Calculated properties

Task: estimate the r2SCAN meta-GGA result for Ru3 Ta1 [I4/mmm, #139].
Answer: λ_e-ph 0.74, Σλ_ν/λ for the three lowest phonon branches (ν = 1–3) 17 %, superconducting transition temperature 5.7 K, anisotropic T_c 6.2 K, McMillan superconducting critical temperature 6.0 K and T_c^AD 6.2 K

Q: What does r2SCAN with HSE06 band edges give for an O interstitial in Bi1 Cu1 O8 W2 [P1̄, #2] (in the growth that favours it most) (remark: further charges may be stable)?
A: The charge-state -1 formation energy (E_F at the VB maximum) is 2.22 eV and the charge-state -2 formation energy (E_F at the VB maximum) is 2.85 eV.

Q: What does r2SCAN meta-GGA give for Ba1 Ca1 Cu8 P4 [C2/m, #12] (+1.5% biaxial strain in the (100) plane)?
A: The average volume per atom is 16.7 Å^3/atom.

Q: What does r2SCAN shifted to the HSE06 gap give for Ho4 O4 Se4 Ti1 [C2/m, #12] (remark: 4f levels left out)?
A: The theoretical onset–gap separation (E_onset − E_gap) is 0.12 eV, the photon energy hν at the 10 per micron onset of direct absorption is 1.47 eV, the direct absorption coefficient at 589 nm is 5.7 per μm and the ideal solar cell efficiency η (thickness L = 0.5 μm, direct absorption) is 28.4 %.

Task: estimate the r2SCAN+rVV10 result for the cubic PdSb₂(110)/cubic CaF₂(110) interface (remark: this method failed a lab check: work of separation).
Answer: W_sep 0.47 J m⁻²

Task: estimate the r2SCAN+rVV10 result for ordered Sn₀.₅Ge₀.₅Te [R3m, #160] (at 300 K).
Answer: median MFP of heat-carrying phonons 18 nm, median heat-carrier speed 1.2 km s⁻¹ and median τ of heat-carrying phonons 15 ps

Q: What does r2SCAN meta-GGA give for BaMgPt2Si2 [P-3m1]?
A: The ρλ figure of merit along the worst transport axis is 192 ×10⁻¹⁶ Ω m².

Task: estimate the HSE06 hybrid DFT result for the complex formed by substitutional Mg on the Si site and substitutional B on the Si site in beta-silicon nitride (remark: the host may rearrange around B_Si–Mg_Si(+1); shallow levels aren't counted).
Answer: q_max (most positive stable charge) 1 e

Task: estimate the r2SCAN meta-GGA result for Ba2 Ga1 Sn3 [Cm, #8].
Answer: gallium electric field gradient (V_zz) 1.57 ×10²¹ V/m², η_Q(Ga) 0.36, Ga quadrupolar coupling magnitude 6.48 MHz and highest NQR transition frequency for Ga 3.31 MHz

Q: What does HSE06 hybrid DFT give for the complex formed by substitutional Si on the As site and substitutional B on the Ga site in cubic gallium(III) arsenide (remark: B_Ga–Si_As(-1) can rearrange into a lower defect)?
A: The binding energy E_b for Fermi level at the valence band maximum (positive = bound) is 0.28 eV, the binding energy E_b for Fermi level in the middle of the gap (positive = bound) is 0.28 eV, the binding energy E_b for Fermi level at the conduction band minimum (positive = bound) is 0.28 eV and the binding energy E_b for neutral pair from neutral constituents (positive = bound) is 0.28 eV.

Task: estimate the r2SCAN+U+rVV10 result for NiSb₂F₁₂ (nickel(II) hexafluoroantimonate) [P1̄, #2].
Answer: average volume per atom 12.6 Å^3/atom

Task: estimate the r2SCAN + SOC result for hole-type charge carriers in H1 I1 O2 Pb2 [C2/m, #12].
Answer: Seebeck coefficient at 600 K and a carrier concentration of 1e+18 cm⁻³ 706 μV/K, Seebeck coefficient at 600 K and a carrier concentration of 1e+19 cm⁻³ 508 μV/K, Seebeck coefficient at 600 K and a carrier concentration of 1e+20 cm⁻³ 310 μV/K and Seebeck coefficient at 600 K and a carrier concentration of 1e+21 cm⁻³ 118 μV/K

Q: What does r2SCAN meta-GGA give for Ca1 Hg1 Si1 [Cmcm, #63]?
A: The calcium electric field gradient (V_zz) is -0.80 ×10²¹ V/m², the η_Q(Ca) is 0.28, the Ca quadrupolar coupling magnitude is 0.785 MHz, the highest NQR transition frequency for Ca is 0.167 MHz, the silicon electric field gradient (V_zz) is -3.12 ×10²¹ V/m² and the η_Q(Si) is 0.22.

Q: What does r2SCAN meta-GGA give for Cd2 O1 Te1 [I4̄2d, #122]?
A: The tellurium electric field gradient (V_zz) is -11.9 ×10²¹ V/m² and the η_Q(Te) is 0.00.

Task: estimate the r2SCAN meta-GGA result for the complex formed by substitutional Be on the Ga site and substitutional Al on the Ga site in α-gallium(III) nitride.
Answer: binding energy E_b for Al_Ga× + Be_Ga× ⇌ (Al_Ga-Be_Ga)× (positive = bound) 0.02 eV and binding energy E_b for Al_Ga× + Be_Ga′ ⇌ (Al_Ga-Be_Ga)′ (positive = bound) -0.02 eV

Q: What does r2SCAN+U give for Bi1 Ca2 Cr1 O6 [Cmc2₁, #36]?
A: The magnetic moment per atom is 0.10 μB per atom.

Task: estimate the r2SCAN with HSE06 band edges result for Sc3In on AlGaN2(0001) (remark: this method failed its lab check).
Answer: E_c − E_F at the interface 1.81 eV and E_F − E_v at the interface 2.37 eV

Q: What does r2SCAN+rVV10 give for Cs2GaSb2 [Pnma]?
A: The C44 is 7.2 GPa, the C55 is 8.4 GPa and the C66 is 7.2 GPa.

Q: What does MACE-MPA-0 (machine-learned potential) give for Mo3 Nb4 Pt1 [Pmmm, #47] (+4.5% biaxial strain in the (001) plane) (remark: without LO-TO splitting)?
A: The highest Γ-point phonon frequency is 219 1/cm.

Q: What does r2SCAN+U give for CaMnP₂O₇ (calcium manganese pyrophosphate) [P2₁/c, #14]?
A: The E_above_hull is 18 meV atom⁻¹ and the ρ is 3.33 g/cm3.

Task: estimate the HSE06 + SOC result for hole-type charge carriers in C3 Y4 [I4̄3d, #220].
Answer: Seebeck coefficient at 900 K and a carrier concentration of 1e+18 cm⁻³ 584 μV/K, Seebeck coefficient at 900 K and a carrier concentration of 1e+19 cm⁻³ 391 μV/K, Seebeck coefficient at 900 K and a carrier concentration of 1e+20 cm⁻³ 204 μV/K and Seebeck coefficient at 900 K and a carrier concentration of 1e+21 cm⁻³ 68 μV/K

Q: What does r2SCAN meta-GGA give for UZr2TaC4 [R3m]?
A: The elongation of the equilibrium morphology is 1.03, the equilibrium crystal shape (ECS) flatness is 1, the proportion of the equilibrium particle surface occupied by the dominant facet type is 100 %, the weighted surface energy γ̄ (Wulff shape) is 1.60 J m⁻², the ΔE_f (5 nm particle) is -0.578 eV atom⁻¹ and the Wulff crystal sphericity is 0.81.

Task: estimate the r2SCAN meta-GGA result for Ca2Cu4AlGe3 [P-4m2].
Answer: C11 155 GPa, C12 27.9 GPa, C13 71.0 GPa, C33 140 GPa, C44 48.9 GPa and C66 41.3 GPa

Q: What does r2SCAN meta-GGA give for Cr3 Ni1 P4 [Pm, #6]?
A: The B_0 is 111 GPa.